La8CoNi2Ir (P2/m)
functional: r2SCAN meta-GGA
ω$_p$: 2.32 eV
rms band velocity at the Fermi level: 3.00 ×10⁵ m/s
interconnect figure of merit ρλ: 29.7 ×10⁻¹⁶ Ω m²
min. plasma freq.: 1.95 eV
highest plasma frequency ω$_p$ in any direction: 2.76 eV
ρ × λ (best axis): 22.0 ×10⁻¹⁶ Ω m²

tetragonal Pt$_4$Ca$_2$GeSb$_3$ (#115)
functional: r2SCAN meta-GGA
N(E$_F$): 0.49 per eV per atom